At the r²SCAN+U level, MnNiP$_2$O$_7$ [C2] (evaluated at temperature T = 300 K) shows a median phonon group velocity (heat-carrying modes) of 2.5 km/s.
At the HSE06+BSE level, Li2PtH6 [Fm-3m] (+2% uniaxial strain along [110]) shows an energy of the first bright exciton of 4.802 eV and a refractive index n at 589 nm with electron-hole interaction of 2.252.
At the r²SCAN level, Ta3MoMn2 [P4/mmm] shows a Fermi-level DOS projected onto Ta 5d orbitals (per eV per Ta atom) of 0.24, a Fermi-level DOS projected onto Mo 4d orbitals (per eV per Mo atom) of 1.05 and a Fermi-level DOS projected onto Mn 3d orbitals (per eV per Mn atom) of 0.62.
At the r²SCAN+U level, NiKPO$_4$ [R$\bar{3}$] shows a max. atomic-sphere spin moment m$_s$ of 1.72 Bohr magnetons.
According to r²SCAN, Pt$_4$GaSn intermetallic [P4/mmm] has a Sn 5s orbital occupancy per atom of 1.4, a mean energy of the filled tin 5s states measured from the Fermi level of -8.15 eV, a Sn 5p orbital occupancy per atom of 2.5 and a mean energy of the filled tin 5p states measured from the Fermi level of -4.27 eV.
According to r²SCAN+rVV10, rubidium chromium telluride (RbCrTe$_2$) [R3m] has a Curie temperature of 149 K, a magnetic transition temperature (MFA) of 403 K, a Curie–Weiss θ of 403 K and a spin-wave bandwidth of 106 meV.
At the r²SCAN with HSE06 band edges level, C on N's site in GaAl3N4 [P-43m] (in the growth that favours it most) shows an E$_f$(q = +2, E$_F$ = E$_{VBM}$) of 2.97 eV, an E$_f$(q = 0, E$_F$ = E$_{VBM}$) of 3.44 eV and an E$_f$(q = -1, E$_F$ = E$_{VBM}$) of 5.30 eV.
At the r²SCAN level, MnAlSi [Pnma] (at 300 K) shows a median phonon mean free path for heat conduction of 29 nm, a median phonon group velocity (heat-carrying modes) of 4.5 km/s and a median heat-carrier lifetime of 6.3 ps.
At the RPA@r²SCAN level, SrAuBi intermetallic [P4/nmm] shows an energy relative to the P$\bar{6}$m2 phase of 69.21 meV per atom.
According to r²SCAN, the interface between IrSi and 4H-SiC(000$\bar{1}$) has an interfacial energy of 1.56 J/m2.
At the PBEsol level, CaIrCuSi2 [I-4m2] shows a ρ(300 K) of 14.3 micro-ohm cm.
According to r²SCAN+rVV10, cesium gadolinium zinc selenide (CsGdZnSe$_3$) [Cmcm] (evaluated at temperature T = 600 K) has a κ$_L$ along a of 1.1 W/m·K, a κ$_{ph}$ ∥ b of 0.36 W/m·K and a LTC along the c-axis of 0.68 W/m·K.
At the r²SCAN level, Cu2Zn3Al [Fddd] shows an imaginary dielectric function ε$_2$ (interband only) at 0.5 eV of 56, an imaginary dielectric function ε$_2$ (interband only) at 0.75 eV of 35, an imaginary dielectric function ε$_2$ (interband only) at 1 eV of 29, an imaginary dielectric function ε$_2$ (interband only) at 1.25 eV of 38, an imaginary dielectric function ε$_2$ (interband only) at 1.5 eV of 32 and an imaginary dielectric function ε$_2$ (interband only) at 2 eV of 24.
At the PBEsol level, zirconium hafnium boride (ZrHf$_2$B$_6$) [P6/mmm] (remark: without LO-TO splitting) shows a top zone-centre optical mode of 817 cm⁻¹.
According to r²SCAN, hafnium selenide (Hf$_2$Se$_3$) [R$\bar{3}$] has a mean density of states in a window of roughly ±0.2 eV centred on E$_F$ of 0.358 states/eV per atom.
According to r²SCAN+SOC, tungsten molybdenum nitride (WMo$_5$N$_3$) [P3m1] (+2% isotropic strain within the (0001) plane) has an average volume per atom of 12.2 Å^3/atom.
At the EAM (force field) level, AgCu$_2$Al$_3$ intermetallic [P$\bar{3}$m1] shows a min. optical phonon freq. at Γ (imag. as negative) of 41.21 cm⁻¹.
At the r²SCAN+rVV10 level, the (011) face of cesium manganese tin telluride (Cs$_2$MnSnTe$_4$) [Fddd] (terminated by Cs over Te) shows an isotropic surface stress f (tensile positive) of 0.1 N/m.
According to r²SCAN+rVV10, the IrGe(011) (Pnma)/BaSiO$_3$(001) (P2$_1$2$_1$2$_1$) interface has a shortest nearest-neighbour distance across the interface of 1.93 Å and an interface dipole Δ of 2.46 eV.
At the r²SCAN+U level, columbite-type V$_2$NiO$_6$ [Pbcn] shows a formation energy relative to the convex hull of 7 meV per atom and a calculated density of 4.81 g/cm^3.
According to r²SCAN, the (103) surface of ThCu2Ge2 [I4/mmm] has a specific surface energy of 0.91 J/m2.
According to SCAN, sodium aluminum selenide (NaAlSe$_2$) [C2] has a m$_e$* of 0.37 m₀.
According to r²SCAN, a neutral Mg vacancy in CaMgZnF6 [P-31c] (Mg-rich) has a formation enthalpy of 12.66 eV.
At the r²SCAN level, TaMoCo$_6$ intermetallic [Pmm2] shows a calculated energy gap including spin-orbit interaction of 0.00 eV.
At the r²SCAN level, indium gallium zinc oxide (InGaZnO$_4$) [R3m] shows a min. optical phonon freq. at Γ (imag. as negative) of 90.07 cm⁻¹, an average electronic part of the relative permittivity of 4.080 and an orientationally averaged refractive index in the long-wavelength limit of 2.020. Experiment gives InGaZnO4 (phase not stated) an electronic permittivity of 3.6.
At the r²SCAN + SOC level, SrCdBi$_2$ intermetallic [I4/mmm] (remark: The undoped crystal's own electrons and holes change the coefficient by 10 μV/K or more up to 10²⁰ per cm³ at 300 K, up to 10²¹ at 600 K and up to 10²¹ at 900 K, and the second set's often at heavier doping and lower temperature too. Those values, of which some even have their sign reversed, hang on the overlap, and on giving electrons and holes the same relaxation time. r2SCAN can close a real gap. HSE06 gives these bands no gap) shows a σ/τ (undoped, 300 K) of 84 ×10¹⁸ per Ω m s, a σ/τ (undoped, 600 K) of 110 ×10¹⁸ per Ω m s and a σ/τ (undoped, 900 K) of 130 ×10¹⁸ per Ω m s.
At the r²SCAN level, magnesium gallium aluminum selenide (MgGaAlSe$_4$) [I$\bar{4}$] shows a powder d$_{eff}$ of 14.2 pm/V, a maximum SHG coefficient d for parallel pump and harmonic polarizations of 19.4 pm/V and a nonlinear optical Miller delta δ$_M$ of 0.166 pm/V.
According to HSE06, manganese titanium telluride (MnTi$_2$Te$_6$) [C2/m] has a calculated electronic band gap of 0.00 eV.
According to r²SCAN+rVV10, calcium tin telluride (CaSn$_4$Te$_5$) [Immm] (evaluated at temperature T = 300 K) has a third-order force as a percentage of the second-order force for classical thermal displacements of 26, a % of heat-carrying phonon scattering from 4ph processes of 28 and a 100 × κ$_C$/(κ$_P$ + κ$_C$) of 27.
According to r²SCAN, Fe$_4$CuZn$_4$ intermetallic [I4/mmm] has a formation enthalpy of -0.02 eV/atom.
According to r²SCAN + SOC, electrons in InAl4Sb5 [Imm2] has a highest power factor normalised by the relaxation time at 300 K with a Seebeck coefficient of magnitude no less than 100 microvolts per K of 24 ×10¹⁰ W/(m K² s).
At the r²SCAN level, barium copper germanide (BaCu$_2$Ge$_2$) [P4/nmm] shows a formation enthalpy of -0.30 eV/atom.